DFT results

V6Mo5Si (Immm)
functional: DFT-r2SCAN
number of electrons in occupied 3d states per V atom: 3.9
band center ε_3d − EF of occupied V states: -1.83 eV
number of electrons in occupied 4d states per Mo atom: 5.4
band center ε_4d − EF of occupied Mo states: -2.33 eV
number of electrons in occupied 3p states per Si atom: 3.1
band center ε_3p − EF of occupied Si states: -3.89 eV

Sr₂Ga₂Sn₃ (Cmcm)
functional: DFT-r2SCAN
number of electrons in occupied 5p states per Sn atom: 3.1
band center ε_5p − EF of occupied Sn states: -2.52 eV